r2SCAN gives Mo9Ge (P-4m2) a net magnetic moment μ of 0.00 μB per atom.
r2SCAN + spin-orbit coupling predicts that CB electrons in MgCd3O4 (P-43m) (remark: The undoped crystal's own electrons and holes change the coefficient by 10 μV/K or more up to 10¹⁸ per cm³ at 900 K, and the second set's often at heavier doping and lower temperature too. Those values hang on the gap, and on giving electrons and holes the same relaxation time. r2SCAN usually makes a gap too narrow. HSE06 gives these bands a gap of 1.83 eV) has a highest power factor normalised by the relaxation time at 300 K of 1.7 ×10¹⁰ W/(m K² s), a highest power factor normalised by the relaxation time at 600 K of 4.6 ×10¹⁰ W/(m K² s) and a highest power factor normalised by the relaxation time at 900 K of 8.5 ×10¹⁰ W/(m K² s).
HSE06 + spin-orbit coupling predicts that electrons in Ga2S3 (R-3m) has a S (900 K, doping 1e+18 cm⁻³) of -514 uV/K, a S (900 K, doping 1e+19 cm⁻³) of -387 uV/K, a S (900 K, doping 1e+20 cm⁻³) of -202 uV/K and a S (900 K, doping 1e+21 cm⁻³) of -72 uV/K.
r2SCAN predicts that LaPt2B (P6222) has a B quadrupolar coupling magnitude of 0.839 MHz and a highest B NQR frequency of 0.455 MHz.